GW (G0W0 from HSE06) gives Cs5AuO2Se (space group P4/mmm) a calculated smallest direct gap of 2.559 eV.

HSE06 gives the (010) surface of Ta4Pd (space group Fmmm) (6.7 Å film) a calculated band gap of 0.00 eV.

r2SCAN+rVV10 gives a film of rhombohedral IrF3(10-11) on cubic YN(100) a work of separation of 2.21 J/m², a shortest distance across of 1.93 Å and an interface dipole of 4.11 eV.

HSE06 gives Co1 Ge3 Mn1 Te9 Zn4 (space group Cm, #8) a density of 5.55 g/cm³ and an energy above competing phases of 38 meV/atom.

PBEsol gives InGaZnO4 (space group R3m) (at 5 GPa) a lowest optical phonon at the zone centre (negative if imaginary) of 85.35 cm⁻¹, a mean lattice thermal conductivity at 300 K of 23.39 W/(m K), a lattice thermal conductivity across the c axis at 300 K of 26.71 W/(m K), a lattice thermal conductivity along the c axis at 300 K of 16.75 W/(m K) and a mean lattice thermal conductivity at 300 K with a single isotope of each element of 23.96 W/(m K).

HSE06 with spin–orbit coupling predicts that As4 Cd2 Si1 Sn1 (space group I-4, #82) has a undoped Seebeck coefficient (a, 600 K) of -561 μV/K, a undoped Seebeck coefficient (a, 900 K) of -366 μV/K, a undoped Seebeck coefficient (c, 600 K) of -518 μV/K and a undoped Seebeck coefficient (c, 900 K) of -332 μV/K.

r2SCAN+rVV10 predicts that As1 Ba1 N1 (space group C2/m, #12) has a field gradient Vzz (Ba) of 6.41 ×10²¹ V/m², a field gradient's asymmetry (Ba) of 0.43, a quadrupole coupling size (Ba) of 36.6 MHz, a highest NQR line (Ba) of 18.8 MHz, a field gradient Vzz (As) of 24.4 ×10²¹ V/m² and a field gradient's asymmetry (As) of 0.22.

r2SCAN+rVV10 gives a film of orthorhombic CuTe(001) on orthorhombic ZrGeTe4(010) a shortest distance across of 3.69 Å and an interface dipole of -0.0820 eV.

r2SCAN+U gives Ba7 Ca2 Mn3 O20 V2 (space group R-3m, #166) a density of 5.33 g/cm³ and an energy above competing phases of -14 meV/atom.

r2SCAN+rVV10 gives C14H16O4S (space group P-1, #2) a calculated band gap of 3.51 eV.

PBEsol predicts that Ca2 Hf1 P3 Sb1 Zr1 (space group Pm, #6) (under 1 GPa) has a lowest optical phonon at the zone centre (negative if imaginary) of 84.21 cm⁻¹.

LDA predicts that the (100) facet of Ni1 Pd1 Sb2 Sr1 (space group P4/nmm, #129) (thickness t = 6.8 Å) has a work function of 3.88 eV.

r2SCAN gives 119Sn Mössbauer spectroscopy of La2 Pt1 Rh3 Sn4 (space group P-4m2, #115) a mean isomer shift against CaSnO3 or SnO2 of 1.65 mm/s.

r2SCAN predicts that NaCaRh4Ge4 (space group P4/mmm) has a field gradient Vzz (Na) of -0.77 ×10²¹ V/m², a field gradient's asymmetry (Na) of 0.00, a quadrupole coupling size (Na) of 1.94 MHz, a highest NQR line (Na) of 0.971 MHz, a field gradient Vzz (Ca) of -2.35 ×10²¹ V/m² and a field gradient's asymmetry (Ca) of 0.00.

PBEsol gives Ru1 Y1 Zn2 (space group I4/mmm, #139) a volume of 16.3 Å³ per atom.

PBEsol gives B4 Fe3 Mo1 (space group Pm, #6) a mean distance from the Fe site to its 7 nearest neighbours of 2.174 Å.

r2SCAN predicts that Ag2InBSe4 (space group I-4) has a strongest infrared line of 530 cm-1, a strongest infrared line's intensity of 885 km/mol, a total infrared intensity of 1787 km/mol and a highest polar longitudinal frequency of 543 cm-1.

r2SCAN+rVV10 with HSE06 band edges predicts that Fm-3m PbS(100) on P42/mnm SnO2(100) has a valence offset (film less substrate) of 3.76 eV.

r2SCAN gives Mn2 S4 Sn1 (space group Cmmm, #65) a field gradient Vzz (Mn) of -0.27 ×10²¹ V/m², a field gradient's asymmetry (Mn) of 0.58, a quadrupole coupling size (Mn) of 2.18 MHz, a highest NQR line (Mn) of 0.617 MHz, a field gradient Vzz (Sn) of 1.03 ×10²¹ V/m² and a field gradient's asymmetry (Sn) of 0.50.

HSE06 gives Br6 Cs1 Na2 Sb1 (space group R3, #146) a calculated band gap of 3.93 eV.

r2SCAN+rVV10 shifted to the HSE06 gap predicts that Br5 Nd2 (space group P21/m, #11) (remark: 4f levels left out) has a calculated onset above band gap of 0.21 eV, an onset of direct absorption at 10 per μm of 1.90 eV, a direct absorption at 589 nm of 15 per μm and an efficiency of an ideal solar cell 0.5 μm thick by direct absorption of 23.2 %.

r2SCAN predicts that Cd2 S1 Te1 (space group Pmn21, #31) has a lowest optical phonon at the zone centre (negative if imaginary) of 33.29 cm⁻¹.

r2SCAN+U gives Fe2 O12 P3 V1 (space group C2/c, #15) a volume of 11.9 Å³ per atom.

r2SCAN gives Cu2 Ga2 La1 (space group I4/mmm, #139) an elastic constant (C11) of 166 GPa, an elastic constant (C13) of 72.7 GPa, an elastic constant (C33) of 118 GPa and an elastic constant (C66) of 36.0 GPa.